Calculated properties

Calculations on cubic Mo3Ga(110)/orthorhombic Ca3GeO(121) with r2SCAN+rVV10 (remark: this method failed a lab check: work of separation) yield an ideal work of separation of 2.17 J/m2.
Calculations on cubic ScPtCoIn (No. 216) with GAM yield a lowest ω_opt(Γ) (< 0 if imaginary) of 139.5 cm⁻¹.
With r2SCAN+D4, we obtain for the (01-13) facet of 1T-SiTe2 a surface energy of 0.1 J/m2.
Calculations on the (010) facet of orthorhombic In3Se2 (No. 43) (a half layer of In termination above Se) with r2SCAN+rVV10 yield an out-of-plane displacement of outer indium atoms (positive away from the slab centre) of -0.86 angstrom.
Calculations on tetragonal CrNi5As (No. 123) with r2SCAN yield an optical reflectivity R at 450 nm of 59 %, an optical reflectivity R at 550 nm of 62 %, an optical reflectivity R at 633 nm of 65 % and an optical reflectivity R at 650 nm of 65 %.
With r2SCAN, we obtain for orthorhombic Sc6Au5Ga (No. 65) an optical reflectivity R at 450 nm of 36 %, an optical reflectivity R at 550 nm of 37 %, an optical reflectivity R at 633 nm of 46 % and an optical reflectivity R at 650 nm of 47 %.
Calculations on hexagonal Sc3AuAl3Ge2 (No. 189) with r2SCAN yield a rigidity modulus of 53.2 GPa, an E of 136 GPa, a Poisson's ratio ν of 0.28, a density of 5.76 g/cm³, a bulk modulus B of 103 GPa and an elastic anisotropy index Aᵁ of 0.47.
With r2SCAN+SOC, we obtain for free holes in monoclinic Bi2(SO4)3 (No. 15) a thermopower at 900 K for a doping level of 1e+18 cm⁻³ of 814 μV/K, a thermopower at 900 K for a doping level of 1e+19 cm⁻³ of 615 μV/K, a thermopower at 900 K for a doping level of 1e+20 cm⁻³ of 417 μV/K and a thermopower at 900 K for a doping level of 1e+21 cm⁻³ of 216 μV/K.
Calculations on monoclinic Ca6Ag2N (No. 14) with r2SCAN yield an E_f of -0.5 eV atom⁻¹.
With HSE06+SOC, we obtain for the Ga0.9375In0.0625N/In0.1875Al0.125Ga0.6875N heterojunction, coherently strained to (0001)-oriented GaN an electron barrier from Ga0.9375In0.0625N into In0.1875Al0.125Ga0.6875N of -0.172 eV, a calculated band gap of Ga0.9375In0.0625N of 2.962 eV and a calculated band gap of In0.1875Al0.125Ga0.6875N of 2.760 eV.
Calculations on tetragonal Sr3SiO5 (No. 140) with r2SCAN yield a mean Bader effective charge QB of Sr of 1.60 e, a mean Bader effective charge QB of Si of 3.29 e and a mean Bader effective charge QB of O of -1.62 e.
Calculations on tetragonal Ag2CuSbS4 (No. 82) with PET-OMAD-S (machine-learned potential) (remark: without LO-TO splitting) yield a maximum zone-center phonon frequency (no LO-TO splitting) of 318 cm⁻¹.
With HSE06+SOC, we obtain for electrons in Bi2ZnTiO6 (Cm) a thermopower at 900 K for a doping level of 1e+18 cm⁻³ of -547 μV/K, a thermopower at 900 K for a doping level of 1e+19 cm⁻³ of -350 μV/K and a thermopower at 900 K for a doping level of 1e+20 cm⁻³ of -170 μV/K.
Calculations on orthorhombic C24H8 (No. 36) with r2SCAN+rVV10 yield an energy separation between the two highest valence bands of 0.00 eV.
Calculations on In2BiSb (P21/m) (-0.75% biaxial strain in the (100) plane) with PBEsol yield a maximum distance from Sb to its first-shell neighbors of 3.028 angstrom and a lattice strain perpendicular to the (100) planes of 1.450 %.
Calculations on substitutional lithium on the mercury site in monoclinic Cu2HgSiTe3Se (No. 8) (in the growth that favours it most) with r2SCAN+rVV10 with HSE06 band edges yield a defect formation energy E^f for a mid-gap Fermi level of 0.21 eV.
Calculations on Sc3Ge2 (P4/mbm) with r2SCAN yield a superconducting energy gap of 0.21 meV, a spread in the pairing gap Δ of 130 %, a London penetration length of 79 nm, a coherence length of 190 nm, a phonon-enhanced Sommerfeld coefficient of 15 mJ/(K² mol of formula units) and an electronic density of states N(EF) for both spin directions of 0.87 per eV per atom.
Calculations on trigonal Bi2STeCl2 (No. 156) with rVV10 (remark: without LO-TO splitting) yield a maximum zone-center phonon frequency (no LO-TO splitting) of 236 cm⁻¹.
Calculations on monoclinic CaLaCrTaO6 (No. 7) with r2SCAN+U yield an atomic volume of 13 Å^3/atom.
With r2SCAN, we obtain for monoclinic Ca3Al2 (No. 15) a Ca 3d PDOS at EF (states/eV/Ca atom) of 0.40 and an Al 3p PDOS at EF (states/eV/Al atom) of 0.65.
Calculations on orthorhombic IrS2 (No. 62) with SCAN yield an E_f of -0.5 eV atom⁻¹. When IrS2 (Pnma) is measured, the formation enthalpy is -138 kJ/mol.
Calculations on rhombohedral ordered In0.5Ga0.5P0.5As0.5 (No. 160) with r2SCAN yield a lowest ω_opt(Γ) (< 0 if imaginary) of 43.57 cm⁻¹.
Calculations on substitutional holmium on the calcium site in orthorhombic Ca3SiO (No. 74) (site 4e at 0 0.25 0.04) with HSE06 (remark: 4f levels left out) yield a trap level Et − Ev (+1/0) of 0.59 eV and a trap depth Ec − Et (+1/0) of 0.00 eV.
With r2SCAN, we obtain for hexagonal LaY2Si6 (No. 191) a Vzz at the Si nucleus of -2.31 ×10²¹ V/m² and an asymmetry parameter of the electric field gradient at Si of 0.46.